{"formula": "NiCo3La2P4", "sg": "P-4m2", "xc": "DFT (r2SCAN)", "volume of the unit cell (10 atoms) [Å³]": 151.7, "volume per atom [Å³]": 15.17}
{"formula": "NiCo3", "sg": "Pmmn", "xc": "MACE-MPA-0 (machine-learned potential)", "volume of the unit cell [Å³]": 87.33, "number of formula units Z": 2}
{"formula": "copper(II) metavanadate (CuV2O6)", "sg": "Amm2", "xc": "DFT (r2SCAN)", "volume of the unit cell [Å³]": 258.6, "number of formula units Z": 2}
{"formula": "Sn5Ca2Sb", "sg": "P4/mmm", "xc": "DFT (PBEsol)", "volume of the unit cell [Å³]": 207.0, "number of formula units Z": 1}
{"formula": "Cd4SeTe3", "sg": "Pmm2", "xc": "SevenNet-0 (machine-learned potential)", "volume of the unit cell (8 atoms) [Å³]": 277.9, "volume per atom [Å³]": 34.74}
{"formula": "rhombohedral sodium azide", "xc": "hybrid DFT (HSE06)", "volume of the unit cell (hexagonal axes) [Å³]": 178.7, "number of atoms in the cell": 12, "volume per atom [Å³]": 14.90}
{"formula": "Ba2MgMo4O22Se4", "sg": "P1", "xc": "r2SCAN+U", "volume of the unit cell (33 atoms) [Å³]": 500.3}
{"formula": "orthorhombic Cu5CsS3", "xc": "DFT (r2SCAN)", "volume of the unit cell [Å³]": 337.0, "number of formula units Z": 2, "volume per atom [Å³]": 18.72}
{"formula": "AcLi2NaP2", "sg": "P-3m1", "xc": "SCAN+rVV10", "remark": "doubtful: the cell isn't fully relaxed", "volume of the unit cell [Å³]": 119.8, "number of atoms in the cell": 6, "volume per atom [Å³]": 19.97}
{"formula": "sodium bismuth disulfide (NaBiS2)", "sg": "R-3m", "xc": "PET-OMat-S+D3(BJ) (machine-learned potential)", "volume of the unit cell (hexagonal axes) [Å³]": 278.4, "number of atoms in the cell": 12, "volume per atom [Å³]": 23.20}
{"formula": "metallic silver (Ag)", "xc": "DFT (PBE)", "volume of the unit cell [Å³]": 71.32, "number of atoms in the cell": 4}
{"formula": "Al2Be2Cu2Co3", "sg": "I4/mmm", "xc": "DFT (r2SCAN)", "volume of the unit cell (18 atoms) [Å³]": 185.9}
{"formula": "IrNiSi4", "sg": "R-3m", "xc": "hybrid DFT (HSE06)", "volume of the unit cell (hexagonal axes, 18 atoms) [Å³]": 253.6}
{"formula": "Pb6SeTe5", "sg": "P2/m", "xc": "DFT (PBEsol)", "volume of the unit cell (Z = 1) [Å³]": 390.7}
{"formula": "sodium barium orthovanadate (NaBaVO4)", "sg": "P3m1", "xc": "PBE+U", "volume of the unit cell [Å³]": 224.3, "number of formula units Z": 2}
{"formula": "VHfO4", "sg": "Cmmm", "xc": "PET-OMat-S (machine-learned potential)", "volume of the unit cell [Å³]": 138.4, "number of atoms in the cell": 12, "volume per atom [Å³]": 11.53}
{"formula": "Si5N7", "sg": "P-1", "xc": "DFT (r2SCAN)", "volume of the unit cell [Å³]": 732.2, "number of atoms in the cell": 72}
{"formula": "Zr5Rh4Co", "sg": "P4/mmm", "xc": "DFT (PBEsol)", "volume of the unit cell [Å³]": 168.8, "number of atoms in the cell": 10, "volume per atom [Å³]": 16.88}
{"formula": "La4N3H3", "sg": "P2/m", "xc": "PET-OMAD-S (machine-learned potential)", "volume of the unit cell [Å³]": 163.5, "number of atoms in the cell": 10, "volume per atom [Å³]": 16.35}
{"formula": "ZnCd2S2Se", "sg": "I-4m2", "xc": "PET-OMAD-S (machine-learned potential)", "volume of the unit cell (Z = 2) [Å³]": 285.6, "volume per atom [Å³]": 23.80}
{"formula": "V5BiO10", "sg": "P1", "xc": "r2SCAN+U", "volume of the unit cell [Å³]": 730.9, "number of atoms in the cell": 64}
{"formula": "Mg3Cu4TeO8", "sg": "R-3m", "xc": "r2SCAN+rVV10", "volume of the unit cell (hexagonal axes) [Å³]": 557.8, "number of atoms in the cell": 48}
{"formula": "C15 Pt2Ca", "xc": "DFT (r2SCAN)", "volume of the unit cell (24 atoms) [Å³]": 449.5, "volume per atom [Å³]": 18.73}
{"formula": "Rh3NiGe4", "sg": "Pm", "xc": "DFT (r2SCAN)", "volume of the unit cell [Å³]": 118.0, "number of atoms in the cell": 8}